Computed values

amorphous Ti60Al31Hf9 oxide by r²SCAN+rVV10 (remark: a learned potential made the glass) -> density ρ 4.227 g/cc, Young's modulus E 139.005 GPa, mean cation coordination number 5.332, average bond length d_avg 1.924 Å, formation energy per atom -3.314 eV atom⁻¹
Pt3Ag7 in #12 by DFT (r2SCAN) -> Pt 5d PDOS per atom integrated over occupied states 9.3, band center ε_5d − E_F of occupied Pt states -2.18 eV, Ag 4d PDOS per atom integrated over occupied states 9.8, band center ε_4d − E_F of occupied Ag states -4.44 eV
CaMg2Ni9 in #166 by DFT (r2SCAN) -> magnetization M 0.32 μB/atom
Ba2Nb5O9 (001) on top of AlInAs2 (001) [zincblende (100)] by r²SCAN+rVV10 -> shortest film–substrate distance 2.26 Å, interface dipole Δ -0.67 eV